{"formula": "GaAl3N4", "sg": "P-4m2", "case": "+2% biaxial strain in the (100) plane", "xc": "G0W0+BSE", "589 nm refractive index with excitonic contributions included": 2.269}